{"compound": "ZrPd6Ag", "space_group": "P4/mmm, tetragonal", "method": "r2SCAN", "elastic stiffness constant C11 [GPa]": 257, "elastic stiffness constant C12 [GPa]": 92.9, "elastic stiffness constant C13 [GPa]": 155, "elastic stiffness constant C33 [GPa]": 213, "elastic stiffness constant C44 [GPa]": 88.1, "elastic stiffness constant C66 [GPa]": 28.5}
{"compound": "C18H18CoN4O6", "space_group": "P-1, triclinic", "method": "r2SCAN+rVV10", "elastic stiffness constant C45 [GPa]": -1.5, "elastic stiffness constant C46 [GPa]": -2.7, "elastic stiffness constant C56 [GPa]": 1.4}
{"compound": "CuPtS4", "space_group": "C2/c", "method": "r2SCAN+rVV10", "elastic stiffness constant C11 [GPa]": 152, "elastic stiffness constant C12 [GPa]": 33.4, "elastic stiffness constant C13 [GPa]": 18.2, "elastic stiffness constant C22 [GPa]": 12.7, "elastic stiffness constant C23 [GPa]": 10.3, "elastic stiffness constant C33 [GPa]": 176}
{"compound": "Ag4ZnAl3", "space_group": "I4/mmm, tetragonal", "method": "r2SCAN", "elastic stiffness constant C11 [GPa]": 145, "elastic stiffness constant C12 [GPa]": 87.5, "elastic stiffness constant C13 [GPa]": 84.6, "elastic stiffness constant C33 [GPa]": 115, "elastic stiffness constant C44 [GPa]": 22.4, "elastic stiffness constant C66 [GPa]": 38.1}